Simulation summary

[DFT (r2SCAN)] Cu as an interstitial at the interface of GaAs on Ge(001), 1.55×10¹⁴ per cm² (remark: another sort of site lies lower): interstitial energy in the germanium interior with respect to the main interface site = 0.09 eV, relative energy E_rel on an interior Ge lattice site (main interface site taken as zero) = -0.46 eV, interstitial site energy at the interface, referenced to the main interface site = 0.00 eV, site energy w.r.t. the main interface site (substitutional, 1st Ge atomic layer) = -0.74 eV, energy of an interstitial in bulk GaAs relative to the main interface site = 0.32 eV
[DFT (r2SCAN)] Cu_i at the AlN/GaN(0001) heterointerface, 2.85 x 10^14 cm^-2: energy of an interstitial in bulk GaN relative to the main interface site = -0.24 eV, interstitial site energy at the interface, referenced to the main interface site = 0.00 eV, energy of an interstitial in bulk AlN relative to the main interface site = 0.58 eV
[hybrid DFT (HSE06)] N in place of As at the interface of Al0.25Ga0.75As on GaAs(001), 1.56×10¹⁴ per cm²: energy difference ΔE (As site in the bulk-like region of GaAs minus main interfacial site) = 0.34 eV, energy on the As site in the first atomic layer of Al0.25Ga0.75As relative to the main interface site = 0.00 eV, energy difference ΔE (As site in the bulk-like region of Al0.25Ga0.75As minus main interfacial site) = 0.01 eV
[DFT (r2SCAN)] Ga- or In-site Mn at the In0.5Ga0.5P-on-GaAs(001) interface, 1.56 x 10^14 cm^-2: energy difference ΔE (Ga site in the bulk-like region of GaAs minus main interfacial site) = 0.20 eV, energy on the Ga site in the eighth atomic layer of GaAs relative to the main interface site = 0.20 eV, energy on the Ga site in the fourth atomic layer of GaAs relative to the main interface site = 0.19 eV, energy change on moving the impurity from the main interface site to the Ga site in the second atomic layer of GaAs = 0.15 eV, energy on the In site in the first atomic layer of In0.5Ga0.5P relative to the main interface site = 0.17 eV, energy on the Ga site in the first atomic layer of In0.5Ga0.5P relative to the main interface site = 0.00 eV
[hybrid DFT (HSE06)] interfacial W_Ti in the C49-TiSi2(131)/Si(111) contact, 1.3 x 10^14 cm^-2 (remark: an idealized interface; the same calculation in r2SCAN failed its lab check): E(X_Ti, first atomic layer of C49-TiSi2) − E(X, main interface site) = 0.00 eV, energy cost of moving the impurity from the main interface site to a substitutional Ti site in the bulk of C49-TiSi2 = 1.26 eV
[DFT (r2SCAN)] PtSi(001)/Si(001) interface with Sc substituted for Pt, 0.84 x 10^14 cm^-2 (remark: another sort of site lies lower; an idealized interface; this method failed its lab check): interstitial energy in the silicon interior with respect to the main interface site = 3.91 eV, interfacial substitutional (Pt site) energy offset from the main interface site = 0.64 eV, energy relative to the main interface site (Pt site, third atomic layer of PtSi) = 0.39 eV, energy on the Pt site in the fourth atomic layer of PtSi relative to the main interface site = 0.00 eV, energy difference ΔE (Pt site in the bulk-like region of PtSi minus main interfacial site) = 1.61 eV, energy difference ΔE (Si site in the bulk-like region of PtSi minus main interfacial site) = 1.48 eV